Calculated properties

compound & symmetry & theory & remark & result \\
\hline
ZrTe$_{2}$ (zirconium(IV) telluride) & R$\bar{3}$m & r²SCAN+D3(BJ) & - & volume of the unit cell (hexagonal axes, Z = 3) 287.6 Å³ \\
In$_{2}$Sn$_{2}$Te$_{5}$ & Cm & DFT (PBEsol) & - & volume of the unit cell (18 atoms) 556.0 Å³ \\
Y3PdZn2 & P4/mmm & r2SCAN meta-GGA & - & volume of the unit cell 133.0 Å³; number of formula units Z 1 \\
LaCuO3 & R-3c & r2SCAN meta-GGA & - & volume of the unit cell (hexagonal axes, Z = 6) 344.4 Å³; volume per atom 11.48 Å³ \\
B$_{2}$NAs & P3m1 & DFT (PBE) & - & volume of the unit cell (4 atoms) 39.67 Å³ \\
PbAgCs$_{2}$F$_{6}$ & Fm$\bar{3}$m & SevenNet-l3i5 (machine-learned potential) & - & volume of the unit cell 829.6 Å³; number of atoms in the cell 40 \\
Mn4FeAl5 & P4/mmm & DFT (PBEsol) & - & volume of the unit cell (Z = 1) 124.0 Å³; volume per atom 12.40 Å³ \\
BeAgAs & P6$_{3}$/mmc & BEEF-vdW & - & volume of the unit cell (Z = 2) 104.5 Å³ \\
Ga3PN2 & Cmc21 & DFT (PBEsol) & - & volume of the unit cell (24 atoms) 331.1 Å³; volume per atom 13.80 Å³ \\
Al$_{3}$Cu$_{2}$Ni & P4/mmm & OFR2 & - & volume of the unit cell 74.32 Å³; number of atoms in the cell 6; volume per atom 12.39 Å³ \\
Al$_{5}$PBi$_{2}$Sb$_{2}$ & R3m & HISS & - & volume of the unit cell (hexagonal axes) 842.1 Å³; number of formula units Z 3 \\
Sn$_{2}$In$_{3}$NiY$_{3}$ & P$\bar{6}$2m & r2SCAN meta-GGA & - & volume of the unit cell (9 atoms) 214.4 Å³ \\
CdYCsBr$_{6}$ & P312 & PBE0-1/3 & - & volume of the unit cell (Z = 1) 371.9 Å³ \\
Ga$_{4}$NiFe$_{2}$Y & R$\bar{3}$m & DFT (PBEsol) & - & volume of the unit cell (hexagonal axes, Z = 3) 350.9 Å³ \\
HfSSe & P3m1 & PBE+D3(BJ) & - & volume of the unit cell (Z = 1) 68.59 Å³ \\
CrW$_{2}$V & P4/mmm & r2SCAN meta-GGA & - & volume of the unit cell (4 atoms) 56.04 Å³ \\
PdCo2InSb & P3m1 & DFT (PBEsol) & - & volume of the unit cell (Z = 1) 79.43 Å³; volume per atom 15.89 Å³ \\
YNaSTe & R3m & DFT (PBEsol) & - & volume of the unit cell (hexagonal axes) 323.0 Å³; number of formula units Z 3 \\
PdSr & Cmcm & r2SCAN meta-GGA & - & volume of the unit cell 217.1 Å³; number of atoms in the cell 8 \\
InSc$_{4}$YN$_{6}$ & C2/m & SevenNet-0 (machine-learned potential) & - & volume of the unit cell 295.0 Å³; number of formula units Z 2 \\
RhKF$_{6}$ & R$\bar{3}$ & GAM & - & volume of the unit cell (hexagonal axes, Z = 3) 369.1 Å³; volume per atom 15.38 Å³ \\
ZrHfCo$_{4}$Ge$_{4}$ & Cmmm & DFT (PBEsol) & - & volume of the unit cell 281.8 Å³; number of formula units Z 2 \\
Nb3Ir3Ge2Si & P-62m & DFT (PBEsol) & - & volume of the unit cell 136.0 Å³; number of atoms in the cell 9 \\
AuNa$_{2}$Sb & Cmcm & r²SCAN+rVV10 & - & volume of the unit cell (16 atoms) 401.8 Å³; volume per atom 25.11 Å³ \\
Sn$_{3}$SbSe$_{6}$ & P2$_{1}$/m & r²SCAN+rVV10 & - & volume of the unit cell 542.0 Å³; number of formula units Z 2; volume per atom 27.10 Å³ \\
Ni$_{2}$Pd$_{3}$Fe & P2/m & DFT (PBEsol) & doubtful: it relaxed to a cell whose proportions differ from the given one's by over 8% & volume of the unit cell (6 atoms) 76.93 Å³ \\
In$_{2}$AgAuCu & P3m1 & MACE-MPA-0 (machine-learned potential) & - & volume of the unit cell (Z = 1) 102.0 Å³ \\
Fe2P-type barium dichloride & - & PBE+D3(BJ) & - & volume of the unit cell (Z = 3) 259.1 Å³ \\
LiBaSb & P-6m2 & r2SCAN meta-GGA & - & volume of the unit cell 97.00 Å³; number of atoms in the cell 3 \\
Ir$_{3}$Zr$_{3}$Hf$_{2}$N & P4/mmm & r2SCAN meta-GGA & - & volume of the unit cell 152.7 Å³; number of formula units Z 1; volume per atom 16.97 Å³ \\
BiSn$_{2}$Ba$_{2}$ & Cmmm & r²SCAN+rVV10 & - & volume of the unit cell (10 atoms) 361.8 Å³ \\
Ni$_{6}$RuIrGe$_{2}$Si$_{6}$ & R3 & r2SCAN meta-GGA & - & volume of the unit cell (hexagonal axes, 48 atoms) 574.8 Å³ \\